compound  space group  system  functional  moment within spheres of topmost atoms (Eu) [μB]
EuGe2  Cmmm  (111) surface, ending in Ge over Eu  r2SCAN  6.81